Computed values

We ran DFT (r2SCAN) on Ag2O3 (Fdd2) and found that its longest center-to-vertex distance in the Ag coordination polyhedron is 2.047 Å.